DFT results

We ran r²SCAN+U on MoLa3O7 (P212121) and found that its specific heat c_v at 298 K is 0.361 J/g·K. We ran r²SCAN+rVV10 on the (111) antiperovskite SnBa3O surface (Pm-3m) (top layer O, then Ba3Sn and, on the other side, top layer Ba3Sn, then O) and found that its surface energy averaged over both terminations is 0.89 J/m^2 and its isotropic part of the mean tensile surface stress is 0.1 N/m. When La6N5 (C2/m) is calculated with r2SCAN, the electron population outside the atomic regions per formula unit is 0.22. When ZnBeB (F-43m) is calculated with AM05, the softest optical mode frequency at q = 0 (negative if unstable) is 351.9 cm^-1. When Zn2CoMg (I4/mmm) is calculated with r2SCAN, the Co quadrupolar coupling constant C_Q (absolute value) is 46.5 MHz, the highest NQR transition frequency for Co is 9.97 MHz, the electric field gradient V_zz at Zn is -3.20 ×10²¹ V/m², the quadrupole asymmetry parameter for zinc is 0.00, the Zn quadrupolar coupling constant C_Q (absolute value) is 9.43 MHz and the highest NQR transition frequency for Zn is 2.83 MHz. When Ag4Rb2S3 (C2/m) is calculated with r2SCAN, the shear modulus μ is 13.6 GPa, the modulus of elasticity is 36.3 GPa, the Poisson ratio (ν) is 0.33, the calculated density is 5.30 g/cm³, the bulk modulus is 36.1 GPa and the universal anisotropy factor A_U is 0.44. We ran r2SCAN on Zn3Ir2RhZr3 (P-62m) and found that its elastic stiffness C11 is 240 GPa, its elastic stiffness C12 is 155 GPa, its elastic stiffness C13 is 135 GPa, its elastic stiffness C33 is 167 GPa and its elastic stiffness C44 is 70.9 GPa. We ran r²SCAN with HSE06 band edges on Ce substituting for Ca (Ce_{Ca}) in NbLaCa2O6 (Pc) (site 2a at 0.23 0.25 0.75) (remark: further charges may be stable) and found that its number of unpaired electrons (q = +2) is 0.00 and its number of unpaired electrons (q = +1) is 1.